barium nickel silver oxide Ba₄NiAgO₈ in Cmmm, no. 65, +1% uniaxial strain along [100] / PBEsol+DMFT / coefficient of the T-linear term in the electronic heat capacity: 3.81 mJ/(mol K²)
intermetallic NiPt₅Cu₄ in P4/mmm, no. 123 / PBEsol+DMFT / coefficient of the T-linear term in the electronic heat capacity: 43.51 mJ/(mol K²)